Simulation summary

P1 Sc1 [P-6m2]
functional: PET-OMAD-S (machine-learned potential)
cell volume (Z = 1): 38.11 Å³

CuPt-ordered InAlP2 [R3m]
functional: GGA-PBE
cell volume (hexagonal axes): 282.2 Å³
number of formula units Z: 3
volume per atom: 23.51 Å³

Ca1 Mg1 Si1 [P4/nmm]
functional: LDA
cell volume (Z = 2): 132.2 Å³
volume per atom: 22.04 Å³

Cu1 Sc1 Se1 Te1 [R3m]
functional: r²SCAN
cell volume (hexagonal axes): 324.7 Å³
number of formula units Z: 3